DFT results

| Formula | Space group | Theory | Result |
|---|---|---|---|
| KPd2As2 | P4/mmm, tetragonal | PBE | volume of the unit cell (Z = 1) 105.2 Å³; volume per atom 21.04 Å³ |
| V2CP MAX phase | - | PET-OMAD-S (machine-learned potential) | volume of the conventional unit cell (8 atoms) 86.23 Å³ |
| Ba5Mo4SbO8F21 | P1, triclinic | r2SCAN | unit cell volume (Z = 1) 585.8 Å³; volume per atom 15.02 Å³ |
| CdGe2As2 | R-3m, rhombohedral | r²SCAN+rVV10 | volume of the conventional unit cell (hexagonal axes) 311.1 Å³; number of formula units Z 3; volume per atom 20.74 Å³ |
| Ti3N | R-3c, rhombohedral | mBEEF | cell volume V (hexagonal axes, Z = 6) 326.0 Å³ |
| Sn3O4 (tritin tetroxide) | P2_1/c, monoclinic | PET-OMAD-S+D3(BJ) (machine-learned potential) | unit cell volume (Z = 2) 214.4 Å³ |
| Li3LaSb2 | P-3m1, trigonal | SevenNet-l3i5 (machine-learned potential) | cell volume (6 atoms) 139.3 Å³ |
| CsRbTlBi | Imm2 | r²SCAN+rVV10 | unit cell volume (Z = 2) 346.6 Å³ |
| LiAg2SbS3 | Cc, monoclinic | r²SCAN+rVV10 | unit-cell volume 616.6 Å³; number of atoms in the cell 28; volume per atom 22.02 Å³ |
| chalcopyrite cadmium tin arsenide | - | PBEsol | unit-cell volume (16 atoms) 447.1 Å³ |
| Pb6ZnTe7 | I4/mmm, tetragonal | HSE06 | unit cell volume 935.0 Å³; number of atoms in the cell 28 |
| Zr5RuN3 | P4/mmm, tetragonal | r2SCAN | volume of the conventional unit cell 130.1 Å³; number of atoms in the cell 9 |
| Cu2ZnTiS4 | I-4, tetragonal | r²SCAN+rVV10 | conventional cell volume 297.9 Å³; number of formula units Z 2; volume per atom 18.62 Å³ |
| HfZrTi2S8 | P1, triclinic | PBE | unit cell volume 226.0 Å³; number of formula units Z 1 |
| Sr4HgCdGe2 | R-3m | PBEsol | unit cell volume (hexagonal axes) 691.0 Å³; number of atoms in the cell 24; volume per atom 28.79 Å³ |
| TbNi4Si | Cmmm, orthorhombic | r2SCAN | cell volume (12 atoms) 159.6 Å³ |
| cubic perovskite potassium tantalate | - | r2SCAN | unit cell volume 63.53 Å³; number of atoms in the cell 5 |
| BaZn2AlGe | Fmm2, orthorhombic | PBEsol | unit cell volume (20 atoms) 425.1 Å³ |
| Ga2PSb | P-4m2, tetragonal | SevenNet-l3i5 (machine-learned potential) | conventional cell volume 99.74 Å³; number of atoms in the cell 4 |
| PtAg | Fddd, orthorhombic | r²SCAN+D3(BJ) | conventional cell volume (16 atoms) 253.6 Å³ |
| K3Bi4Te8 | P-3m1, trigonal | r2SCAN | unit-cell volume (15 atoms) 552.0 Å³ |
| HP-bismuth oxide | P31c, trigonal | PET-OMat-S (machine-learned potential) | volume of the conventional unit cell (20 atoms) 335.2 Å³ |
| Ag2SnSTe2 | Cmc21 | optPBE-vdW | cell volume V 754.1 Å³; number of atoms in the cell 24 |
| Ni3Si (trinickel silicide) | I4/mmm, tetragonal | r2SCAN | cell volume (16 atoms) 167.2 Å³ |